Simulation summary

monoclinic C5H5BrCuN3O2 in #14; r2SCAN+rVV10 shifted to the HSE06 gap; static index of refraction (electronic only): 1.99; ε_∞: 3.95; index of refraction at 589 nm: 2.10; birefringence in the long-wavelength limit: 0.433; birefringence Δn at 589 nm: 0.569; direct optical absorption onset E_onset at 1 μm⁻¹: 1.85 eV
monoclinic Br3Si in #12; r2SCAN+rVV10; average net Bader charge per Si atom: 2.01 e; average net Bader charge per Br atom: -0.67 e
Cs2PbAs2S6 in P-3m1; r2SCAN+rVV10; onset of interband transitions: 0.77 eV; solar-weighted absorptance of an optically thick sample: 77 %; visible light transmission (VLT) through a 10 nm film: 74 %; hyperbolic bandwidth: 0.00 eV; mean interband ε″ (800–2500 nm): 2.6
Zn5Al in C2/m; DFT-r2SCAN; ρλ along the worst axis: 8.09 ×10⁻¹⁶ Ω m²
orthorhombic I6Na2Pa in #58; DFT-HSE06; theoretical direct gap E_g^dir: 3.25 eV; theoretical band gap with SOC: 3.04 eV
hexagonal LuPdSn in #189; DFT-r2SCAN; mean atomic volume: 20.8 Å3/atom
monoclinic B4FeNa3O9 in #11; r2SCAN+U; energy above hull (E_hull): 0.0 meV atom⁻¹; density: 2.82 g/cm³
monoclinic Cr2Cu5O8Ti in #12; r2SCAN+U; rigidity modulus: 45 GPa; Young's modulus E: 121 GPa
LiSrP3O9 in P-1, (001) surface, ending in O over P, O, O and 2 O; DFT-r2SCAN; energy of filled surface states above the top of the valence band: 1.30 eV; tensile surface stress τ averaged over in-plane directions: 0.5 N/m
rhombohedral AcAlF6 in #166, under 8 GPa; DFT-r2SCAN; lowest ω_opt(Γ) (< 0 if imaginary): -86.09 1/cm; average electronic part of the relative permittivity: 2.434; orientationally averaged refractive index in the long-wavelength limit: 1.560; signed birefringence (n_ε − n_ω): 0.015
SmTe in Pm-3m; DFT-HSE06; mean atomic volume: 28.1 Å3/atom
orthorhombic As3Ni4Sn in #44; DFT-r2SCAN; formation enthalpy: -0.28 eV/atom
monoclinic RbS8Sc5 in #12; DFT-r2SCAN; main component V_zz of the EFG tensor at Rb: 4.61 ×10²¹ V/m²; EFG asymmetry parameter η at the Rb site: 0.76; absolute value of eQV_zz/h at the rubidium nucleus: 14.9 MHz; highest nuclear quadrupole resonance frequency of rubidium: 8.12 MHz
InAl2GaO6 in Cm; SevenNet-0 (machine-learned potential); transverse wave speed c_T in a polycrystalline solid: 3.399 km/s; Debye temperature derived from elastic moduli: 507.8 K
cubic MgMn2Te4 in #227, at T = 300 K; r2SCAN+rVV10; Λ_median of heat-carrying phonons: 46 nm; median group velocity of heat-carrying phonons: 1.6 km/s; median lifetime of the phonons responsible for heat conduction: 24 ps
triclinic CrPt4 in #2; MACE-MPA-0 (machine-learned potential); Hill-averaged shear modulus G_H: 84.19 GPa; modulus of elasticity (Hill average): 224.9 GPa; ν (Hill average): 0.336; longitudinal wave speed c_L in a polycrystal: 4.319 km/s; transverse wave speed c_T in a polycrystalline solid: 2.148 km/s; Debye temperature derived from elastic moduli: 290.0 K